Calculated properties

Task: estimate the Meep, on r2SCAN with the gap of HSE06 result for monoclinic ordered Ga0.25Al0.75N (Cm, No. 8).
Answer: wire-grid extinction ratio at 193 nm 7.2 dB and wire-grid transmittance at 193 nm 56 %